First-principles data

- Ca4Zn3In in I4/mmm: r2SCAN meta-GGA cell volume V 407.5 Å³, number of atoms in the cell 16
- Ge3Sb2Se2Te4 in R3m: r²SCAN+rVV10 conventional cell volume (hexagonal axes, Z = 3) 920.7 Å³
- BaSrHfZrO6 in F-43m: HSE06 hybrid DFT unit cell volume 574.8 Å³, number of formula units Z 4
- SnGe in P-6m2: PET-MAD-S 1.6 (machine-learned potential) volume of the unit cell 116.3 Å³, number of formula units Z 2, volume per atom 29.08 Å³
- A15 molybdenum: r2SCAN meta-GGA unit-cell volume 127.6 Å³, number of atoms in the cell 8
- La4CuTi2O11 in P4/mmm: HSE06 hybrid DFT volume of the unit cell 243.5 Å³, number of formula units Z 1
- FrIBr2 in R-3m: r²SCAN+rVV10 unit cell volume (hexagonal axes) 474.6 Å³, number of atoms in the cell 12
- Al4C2Sn in R3m: DFT-LDA cell volume V (hexagonal axes, Z = 3) 316.1 Å³
- Zr4PtPd3SiGe3 in Pm: PET-OMat-S (machine-learned potential) cell volume V 206.3 Å³, number of atoms in the cell 12
- molybdenum mononitride in Pm-3m: GGA-PBEsol cell volume V (Z = 3) 67.70 Å³, volume per atom 11.28 Å³
- LuScGe2O7 in C2: r²SCAN+rVV10 cell volume 281.6 Å³, number of atoms in the cell 22, volume per atom 12.80 Å³
- Cu2As in P63/mmc: r²SCAN+rVV10 unit cell volume 91.50 Å³, number of formula units Z 2
- NiZrSe5 in P21/m: r²SCAN+rVV10 unit-cell volume 933.2 Å³, number of atoms in the cell 42, volume per atom 22.22 Å³
- In2Ga3NAs4 in R3m: GGA-PBE cell volume (hexagonal axes, 30 atoms) 704.1 Å³
- GaIn3As4 in Pmn21: GGA-PBEsol volume of the conventional unit cell 427.3 Å³, number of formula units Z 2
- chromium(III) vanadate-III: r²SCAN+U volume of the conventional unit cell 276.5 Å³, number of atoms in the cell 24